First-principles data

With WC, we obtain for LaY3Se8 (lanthanum yttrium selenide) in Cm, monoclinic (remark: doubtful: it includes the strain energy of another functional's geometry) an E_mix (ref. LaSe2 and YSe2, both C2/m) of 12.76 meV atom⁻¹.